DFT results

- ordered Ba0.5Sr1.5Si (Pmc21, no. 26): DFT-r2SCAN Frohlich constant for electrons 0.457, binding energy of the electron polaron 11 meV, electron-polaron mass m_pol 0.21 m₀, Fröhlich coupling constant α for holes 0.597, polaronic binding energy of a hole 14 meV, hole polaron effective mass 0.30 m₀
- Mo4Rh3Pt2 (C2/m): DFT-r2SCAN mean atomic volume 15 Å^3/atom
- Mn3Sn2Se2 (R-3m, no. 166): DFT-r2SCAN unscreened Drude plasma energy 3.58 eV, lowest bulk plasmon energy 16.83 eV, solar absorptance at zero transmittance 48 %, light transmittance τ_v of a 10 nm layer 31 %, mean interband ε″ (800–2500 nm) 26
- K2BaMnV2O8 (P-3m1, no. 164), Ba(3d5/2) photoemission peak: r2SCAN+U binding energy relative to the valence band maximum 778.09 eV
- NiWO4 (P2/c, no. 13), Al on the W site (Al_{W}), dopant: Al, 12.5%: DFT-r2SCAN (remark: not the ground state) a-axis lattice constant 4.515 angstrom, cell length b 5.573 angstrom, lattice parameter c 4.899 angstrom, mean dopant-site bond length (CN = 6) 1.946 angstrom, per-atom volume change ΔV/V_0 -3.095 %
- Sr4ZnCdSi4O2S12 (P-4), +1% uniaxial strain along [100]: optPBE-vdW theoretical minimum vertical band gap 3.316 eV
- IrSi3 (P63mc, no. 186): MS2 a-axis lattice constant 4.734 angstrom, lattice parameter c 6.267 angstrom; vs lab value: a = 4.35, c = 6.63 Å (hexagonal)
- monoclinic InPO4·2H2O, (001)-oriented surface, terminated by H (out of OH2), with OH (out of OH2), O, O, P, InOH, O2H, O2H, InOH, P, O, O and OH2 beneath, from the bulk band edges: DFT-HSE06 conduction band minimum below the vacuum level 3.0 eV